PBEsol+DMFT predicts that intermetallic MgRuZn (Imma) has a Sommerfeld coefficient of 3.777 mJ/(mol K²).
PBEsol+DMFT predicts that HfNbCSn (P6̄m2) has a Sommerfeld coefficient of 6.452 mJ/(mol K²).
PBEsol+DMFT gives the vanadium molybdenum telluride V₂MoTe₆ (P6̄m2) a Sommerfeld coefficient of 38.835 mJ/(mol K²).
PBEsol+DMFT gives AlB2-type TiB₂ (P6/mmm) a Sommerfeld coefficient of 1.071 mJ/(mol K²). In experiments on it, the Sommerfeld coefficient is 1.401 mJ/(mol K²).
PBEsol+DMFT gives intermetallic ScPt₂Ni (P4/mmm) a Sommerfeld coefficient of 18.016 mJ/(mol K²).
PBEsol+DMFT gives Ti6InSn (Pm-3) a Sommerfeld coefficient of 42.728 mJ/(mol K²).
PBEsol+DMFT gives the (101̄0) facet of calcium nickel indium germanide Ca₃NiIn₃Ge₂ (P6̄2m) (slab thickness = 6.3 Å) a Sommerfeld coefficient of 17.784 mJ/(mol K²).
PBEsol+DMFT gives intermetallic HfFe₄Pd (F4̄3m) a Sommerfeld coefficient of 180.84 mJ/(mol K²).
PBEsol+DMFT gives intermetallic Sc₅RhNi₄ (P4/mmm) a Sommerfeld coefficient of 16.90 mJ/(mol K²).
PBEsol+DMFT gives intermetallic HfCo₄Ga₃ (I4/mmm) a Sommerfeld coefficient of 18.192 mJ/(mol K²).
PBEsol+DMFT gives intermetallic TiTa₂NiAl₈ (Pmm2) a Sommerfeld coefficient of 12.71 mJ/(mol K²).
PBEsol+DMFT predicts that ordered CrSb₀.₂₅P₁.₇₅ (P1) (at 20 GPa) has a Sommerfeld coefficient of 2.307 mJ/(mol K²).